Calculated properties

| crystal | space group | case | method | tensile surface stress τ averaged over in-plane directions [N/m] |
|---|---|---|---|---|
| guanajuatite (Bi2Se3) | - | (101) surface plane, terminated by Se over Se | r2SCAN+rVV10 | 0.4 |
| orthorhombic B2Cd3O6(011) slab | Pnnm, #58 | terminated by O over CdO | r2SCAN meta-GGA | 0.4 |